Compound & Symmetry & Theory & Self-consistent r2SCAN magnetocrystalline anisotropy constant K [MJ/m³] & Magnetocrystalline anisotropy energy (MAE) per magnetic atom from self-consistent r²SCAN calculations [meV] \\
\hline
cesium chromium osmium oxide CsCr$_{2}$OsO$_{6}$ & P6$_{3}$22, No. 182 & r2SCAN with spin-orbit coupling, self-consistent & 13.73 & 4.713 \\